With r2SCAN, we obtain for CrV2Te4 in Cm a ⟨V_Bader⟩(Cr) of 12.6 Å^3, a ⟨V_Bader⟩(V) of 12.5 Å^3 and a ⟨V_Bader⟩(Te) of 34.0 Å^3.

With r2SCAN, we obtain for LaPtP in P63/mmc a real part of the dielectric function at 633 nm of 6.0 and an imaginary part of the dielectric constant at a wavelength of 633 nm of 13.

With PET-OMat-S (machine-learned potential), we obtain for ZrTiGe2O8 in Immm (at 2.5 GPa) a V/N of 10.7 Å³/atom.

Calculations on NiFeTi6 in I4/mmm, no. 139 with r2SCAN yield an electric field gradient (EFG) Vzz at iron nuclei of -1.43 ×10²¹ V/m², an EFG asymmetry parameter η at the Fe site of 0.00, an electric field gradient (EFG) Vzz at nickel nuclei of 1.94 ×10²¹ V/m², an EFG asymmetry parameter η at the Ni site of 0.00, a Ni NQCC (absolute value) of 7.59 MHz and a highest Ni NQR frequency of 3.80 MHz.